Calculated properties

Within PBEsol+DMFT, Be5Fe intermetallic (space group F-43m) (uniaxial strain ∥ [001]: +3%) is found to have a Sommerfeld constant of 26.850 mJ/(mol K²).